Computed values

Compound  Space group  Case  Method  Result
film of tetragonal Ti$_4$O$_5$(101) on rhombohedral Sb$_2$Te$_3$(0001)  -  -  r2SCAN+rVV10  d$_{min}$ (film–substrate) 2.68 Å; interface dipole potential step ΔV -1.04 eV
tetragonal Pd$_6$ZnSb  P4/mmm  -  r²SCAN  electronic density of states N(E$_F$) with SO coupling 0.65 per eV per atom
monoclinic Y$_6$P$_2$TeSe$_3$  C2/m  -  r²SCAN  luminous transmittance of a 10 nm thick film 78 %; hyperbolic bandwidth 0.00 eV; mean interband ε″ (800–2500 nm) 26
Fe14IrGe  Cmmm  -  r²SCAN  electric field gradient (EFG) V$_{zz}$ at germanium nuclei 3.80 ×10²¹ V/m²; Ge quadrupolar asymmetry parameter η$_Q$ 0.40; Ge quadrupolar coupling constant C$_Q$ (absolute value) 18.0 MHz; position of the highest-frequency peak in the germanium NQR spectrum 2.96 MHz
trigonal Li$_4$O  P-3m1  -  r²SCAN  ΔE$_f$ -1.18 eV per atom
cubic TiNbMoCu  F-43m  -  PBEsol  electronic DOS in a window of about ±0.2 eV centered on the Fermi energy 0.995 states/eV per atom; mean magnitude of the group velocity on the Fermi surface 3.408 10⁵ m/s
Dion–Jacobson layered perovskite RbCa$_2$Nb$_3$O$_{10}$  -  -  r²SCAN  minimum niobium–oxygen bond distance d$_{min}$ 1.77 Å; minimum calcium–oxygen bond distance d$_{min}$ 2.51 Å; minimum rubidium–oxygen bond distance d$_{min}$ 3.15 Å
monoclinic Yb$_2$Ti$_2$O$_5$Se$_2$  C2/m  -  r²SCAN  absolute value of the spin moment μ$_S$ at the Yb site (SOC included) 0.60 Bohr magnetons
monoclinic Ta$_2$O$_5$(100)/monoclinic ZnV$_2$O$_6$(001) stack  -  -  r2SCAN+rVV10 with HSE06 band edges  valence-band edge of the film above that of the substrate 0.254 eV; conduction-band edge of the film above that of the substrate 1.36 eV
CaPbSn2Te4  Imma  Imma order with 46% unlike pairs  PBEsol  ΔE$_f$ -0.63 eV per atom
orthorhombic ScInO$_2$Cl$_2$  Pmm2  -  r2SCAN+rVV10  ΔE$_f$ -2.49 eV per atom
NbTa2  Fd-3m  -  LDA  electronic DOS in a window of about ±0.2 eV centered on the Fermi energy 1.154 states/eV per atom
tetragonal Zr$_3$GeO$_8$  I-42m  (112) slab, O-terminated, with O and 2 O beneath, from the bulk band edges  r²SCAN  CBM depth below vacuum 2.85 eV
monoclinic Co$_4$MnS$_8$  C2/m  at 600 kelvin  r²SCAN  median phonon mean free path for heat conduction 16 nm; median speed of heat-carrying phonons 3.1 km s⁻¹; median lifetime of heat-carrying phonons 5.3 ps
orthorhombic Cs$_2$Cd$_5$Sb$_4$  Cmcm  temperature: 300  Boltzmann equation in PET-MAD, on a structure that the potential relaxed and DFT didn't  MLIP-BTE average phonon linewidth normalized by frequency at 300 K 6.10 %; relative weight of the Wigner coherence term in κ$_{lat}$ at 300 K (BTE with an ML interatomic potential) 27.24 %; fraction of the scattering of heat-carrying phonons arising from four-phonon (4ph) processes at 300 K in a Boltzmann transport calculation with a machine learning interatomic potential (MLIP) 18.6 %; thermal-conductivity-weighted median phonon mean free path at 300 K from the BTE with a machine-learning interatomic potential 18.5 nm
trigonal SnZnSSe  P3m1  biaxial ε$_∥$ = +1%, (0001) plane  rev-vdW-DF2  hole conductivity effective mass (directional harmonic mean) 0.371 m_0; strain-induced change in total energy 1.431 meV/atom; mean in-plane stress σ$_∥$ (positive = tensile) 0.962 GPa
Sc2FeNiC  P4/mmm  -  r²SCAN  ω$_p$ 3.37 eV; Fermi-surface rms average of v$_F$ 3.10 ×10⁵ m/s; bulk resistivity × electron mean free path 14.5 ×10⁻¹⁶ Ω m²; lowest free-carrier plasma energy 2.63 eV; largest principal plasma frequency 4.49 eV; figure of merit ρλ along the optimal transport axis 8.82 ×10⁻¹⁶ Ω m²
wurtzite ZnO  -  $\mathrm{Cl_{O}}$–$\mathrm{Si_{Zn}}$ center  HSE06  net spin moment at charge +3 0 Bohr magnetons
orthorhombic MgRuGa  Pmmm  biaxial ε$_∥$ = +1.6%, (100) plane  vdW-DF-C09  min. optical phonon freq. at Γ (imag. as negative) 140.9 cm^-1
trigonal Mn$_2$Ni$_4$Zn$_3$  P-3m1  -  r²SCAN  net magnetic moment μ 1.03 μB per atom
tetragonal Cu$_4$TeSe$_2$S  I-4  -  r²SCAN  electronic density of states N(E$_F$) with SO coupling 0.70 per eV per atom
monoclinic La$_5$Mo$_2$O$_{12}$  C2/m  -  r2SCAN+rVV10  crystallographic density D$_x$ 6.22 g/cm³; energy above the lowest-energy combination of other phases -4 meV/atom; cohesive energy E$_c$ 6.85 eV per atom
tau-V$_2$Co$_{21}$B$_6$  -  -  r²SCAN  elongation of the Wulff polyhedron 1; flatness of the minimum-surface-energy crystal shape 1; weighted surface energy of the Wulff shape 2.78 J/m^2; formation energy at a particle size of 5 nm 0.036 eV per atom; Wadell sphericity of the Wulff polyhedron 0.98
hexagonal FeGaO$_3$  P6$_3$/mmc  -  r2SCAN+U  magnetization allowing for noncollinear spins 0.00 T; resultant moment per magnetic site with spin orientations relaxed 0.00 Bohr magnetons